Simulation summary

Crystal  Symmetry  Case  Functional  Spread of the onset of absorption between polarisations [eV]  Absorption coefficient at 532 nm [per μm]  Limiting solar efficiency of a film 500 nm thick [%]  Electronic permittivity by independent particles  Abbe number
trigonal ordered Mg0.125Zn0.875O  P3m1  gap: HSE06, wavelength: 532, thickness: 500  r2SCAN with independent particles and HSE06's gap  0.09  0.00  6.8  3.59  11.3